{"formula": "C40H26Br2", "sg": "#5", "xc": "HSE06 hybrid DFT", "theoretical band-gap energy [eV]": 3.05}
{"formula": "Cs3TbTm2Se6", "sg": "#12", "xc": "HSE06 hybrid DFT", "remark": "4f levels left out", "theoretical band-gap energy [eV]": 2.57}